Within r2SCAN, tetragonal Mg2Co5SnB2 (space group P4/mbm) is found to have a B 2p electron count per atom (filled states) of 2.8 and an occupied B 2p band centre relative to E_F of -4.18 eV.